Computed values

trigonal AlPO4(10-10) contacted by tetragonal TiAl3(112) / r2SCAN+rVV10 with HSE06 band edges (remark: this method failed a lab check: a barrier's change between two metals on one substrate) / electron barrier: 1.22 eV / hole barrier: 6.62 eV
In2CoGeO6 (No. 146) / r2SCAN+U / mean phonon frequency (Co): 204 cm-1 / mean phonon frequency (In): 174 cm-1 / mean phonon frequency (Ge): 272 cm-1 / mean phonon frequency (O): 455 cm-1
Ti6CoBi2 (P-62m) / r²SCAN / elastic constant (C11): 180 GPa / elastic constant (C12): 91.3 GPa / elastic constant (C13): 65.3 GPa / elastic constant (C33): 161 GPa / elastic constant (C44): 67.7 GPa
Pd3IrNb4Si4 (No. 6), Pd_Nb⁰ defect (site 2 of 4), relative to the pure elements, supercell of 24 atoms / HSE (remark: doubtful: it includes the strain energy of another functional's geometry) / formation energy: 0.86 eV
Rb3VO3Se (P21/m) / r²SCAN / energy above hull: 0.0 meV/atom / cohesive energy: 4.38 eV/atom / density: 3.74 g/cm³
V3Ti2NaO12 (No. 167) / r²SCAN / r2SCAN gap without the coupling: 2.52 eV
TiRhCuZn (I-4m2) / r²SCAN / mean Bader charge (Ti): 1.42 e / mean Bader charge (Rh): -1.09 e / mean Bader charge (Cu): -0.34 e / mean Bader charge (Zn): 0.01 e
rhodium metal (No. 194), biaxial ε_∥ = +2%, (0001) plane / r²SCAN / strain normal to the (0001) plane: -1.316 %
Ni2TiSc (No. 123) / r2SCAN+rVV10 / volume: 14.4 Å³ per atom
β-gallium(III) selenide, Ga_i defect / r2SCAN with HSE06 band edges / transition level above valence band (+3/+1): 0.99 eV / transition level below conduction band (+3/+1): 1.12 eV / transition level above valence band (+1/0): 1.87 eV / transition level below conduction band (+1/0): 0.24 eV / transition level above valence band (0/-1): 1.98 eV / transition level below conduction band (0/-1): 0.13 eV
InFeMnV (No. 216) / r²SCAN (remark: doubtful) / net magnetic moment: 1.13 μB per atom
Zn3RhSc4 (No. 47) / r²SCAN / states at the Fermi level: 0.68 per eV per atom
CsPbMnCl6 (P1) / r2SCAN+U+rVV10 / sizes of spin moments (with spin-orbit coupling, Mn): 3.72 μB / net spin moment (with spin-orbit coupling): 4.00 μB per formula unit
NiPtCl6 (P-31c) / r2SCAN+U+rVV10 shifted to the HSE06 gap / onset of direct absorption at 1 per μm: 3.34 eV / calculated onset above band gap: 0.05 eV / onset of direct absorption at 10 per μm: 3.51 eV / direct absorption at 589 nm: 0.00 per μm / efficiency of an ideal solar cell 0.5 μm thick by direct absorption: 2.1 %
GaMg3N (No. 221) / HSE / formation energy: -0.35 eV per atom
AgPd3Ti8 (No. 123) / r²SCAN / mean Bader charge (Pd): -1.47 e / mean Bader charge (Ag): -1.08 e